Simulation summary

formula & symmetry & theory & result \\
\hline
Ca2Ni2Ga3 & C2/m & r²SCAN & 3d-projected electron count per Ni site in the occupied bands 8.9; occupied Ni 3d band center relative to the Fermi level -1.90 eV; 4s-projected electron count per Ga site in the occupied bands 1.3; occupied Ga 4s band center relative to the Fermi level -6.57 eV; 4p-projected electron count per Ga site in the occupied bands 2.7; occupied Ga 4p band center relative to the Fermi level -2.93 eV \\
monoclinic BaRh₂As₂ & #15 & r²SCAN & 4p-projected electron count per As site in the occupied bands 3.7; occupied As 4p band center relative to the Fermi level -4.02 eV \\
CrRhTe4 & P2/m & r2SCAN+rVV10 & 3d-projected electron count per Cr site in the occupied bands 4.9; occupied Cr 3d band center relative to the Fermi level -1.95 eV; 4d-projected electron count per Rh site in the occupied bands 8.3; occupied Rh 4d band center relative to the Fermi level -2.66 eV; 5s-projected electron count per Te site in the occupied bands 1.8; occupied Te 5s band center relative to the Fermi level -11.26 eV \\
triclinic Ti₂ON₂ & #1 & r²SCAN & 3d-projected electron count per Ti site in the occupied bands 2.1; occupied Ti 3d band center relative to the valence band maximum -3.23 eV; 2p-projected electron count per O site in the occupied bands 4.9; occupied O 2p band center relative to the valence band maximum -3.97 eV; 2p-projected electron count per N site in the occupied bands 4.1; occupied N 2p band center relative to the valence band maximum -2.49 eV \\
rhombohedral La₂Ir₅Ga₂ & #166 & r²SCAN & 4s-projected electron count per Ga site in the occupied bands 1.1; occupied Ga 4s band center relative to the Fermi level -7.48 eV; 4p-projected electron count per Ga site in the occupied bands 2.1; occupied Ga 4p band center relative to the Fermi level -3.98 eV \\
Sr2Cu2Ga & C2/c & r²SCAN & 3d-projected electron count per Cu site in the occupied bands 9.8; occupied Cu 3d band center relative to the Fermi level -2.93 eV; 4s-projected electron count per Ga site in the occupied bands 1.6; occupied Ga 4s band center relative to the Fermi level -6.16 eV; 4p-projected electron count per Ga site in the occupied bands 3.3; occupied Ga 4p band center relative to the Fermi level -1.92 eV \\
hexagonal YbCuGe & #194 & r²SCAN & 4s-projected electron count per Ge site in the occupied bands 1.3; occupied Ge 4s band center relative to the Fermi level -8.61 eV; 4p-projected electron count per Ge site in the occupied bands 3.3; occupied Ge 4p band center relative to the Fermi level -2.31 eV \\
Pd4Cu7Ag & P-1 & r²SCAN & 4d-projected electron count per Pd site in the occupied bands 9.5; occupied Pd 4d band center relative to the Fermi level -2.73 eV; 3d-projected electron count per Cu site in the occupied bands 9.8; occupied Cu 3d band center relative to the Fermi level -2.45 eV; 4d-projected electron count per Ag site in the occupied bands 9.8; occupied Ag 4d band center relative to the Fermi level -5.06 eV \\
hexagonal MgCuAs & #186 & r²SCAN & 3d-projected electron count per Cu site in the occupied bands 9.8; occupied Cu 3d band center relative to the valence band maximum -3.80 eV; 4s-projected electron count per As site in the occupied bands 1.8; occupied As 4s band center relative to the valence band maximum -12.07 eV; 4p-projected electron count per As site in the occupied bands 4.7; occupied As 4p band center relative to the valence band maximum -4.15 eV \\
La6Ge2PS3 & C2/m & r2SCAN+rVV10 & 5d-projected electron count per La site in the occupied bands 1.9; 4f-projected electron count per La site in the occupied bands 0.2; occupied La 4f band center relative to the Fermi level -1.97 eV; 4s-projected electron count per Ge site in the occupied bands 1.3; occupied Ge 4s band center relative to the Fermi level -7.42 eV; 4p-projected electron count per Ge site in the occupied bands 3.0 \\
C8H18BBr2NO2 & P-1 & r2SCAN+rVV10 & 2p-projected electron count per O site in the occupied bands 4.4; occupied O 2p band center relative to the valence band maximum -3.41 eV; 2p-projected electron count per N site in the occupied bands 2.9; occupied N 2p band center relative to the valence band maximum -5.72 eV; 4p-projected electron count per Br site in the occupied bands 5.3; occupied Br 4p band center relative to the valence band maximum -1.42 eV \\
FeNi2Al4 & R-3m & r²SCAN & 3d-projected electron count per Fe site in the occupied bands 7.0; occupied Fe 3d band center relative to the Fermi level -2.21 eV; 3d-projected electron count per Ni site in the occupied bands 8.9; occupied Ni 3d band center relative to the Fermi level -2.44 eV; 3p-projected electron count per Al site in the occupied bands 2.3; occupied Al 3p band center relative to the Fermi level -3.96 eV \\
luzonite-type InGa₃N₄ & - & r²SCAN & 5s-projected electron count per In site in the occupied bands 0.7; occupied In 5s band center relative to the valence band maximum -5.78 eV; 5p-projected electron count per In site in the occupied bands 1.0; occupied In 5p band center relative to the valence band maximum -2.89 eV; 4s-projected electron count per Ga site in the occupied bands 0.8; occupied Ga 4s band center relative to the valence band maximum -7.18 eV \\
orthorhombic C₆H₆O₆U & #58 & r2SCAN+rVV10 & 6d-projected electron count per U site in the occupied bands 1.7; occupied U 6d band center relative to the valence band maximum -3.40 eV; 5f-projected electron count per U site in the occupied bands 2.6; occupied U 5f band center relative to the valence band maximum -1.49 eV; 1s-projected electron count per H site in the occupied bands 0.7; occupied H 1s band center relative to the valence band maximum -4.72 eV \\
Sc3Al4 & Immm & r²SCAN & 3d-projected electron count per Sc site in the occupied bands 1.9; occupied Sc 3d band center relative to the Fermi level -1.45 eV; 3p-projected electron count per Al site in the occupied bands 2.4; occupied Al 3p band center relative to the Fermi level -2.85 eV \\
rhombohedral NaLiF₂ & #166 & r²SCAN & 2p-projected electron count per F site in the occupied bands 5.8; occupied F 2p band center relative to the valence band maximum -0.84 eV \\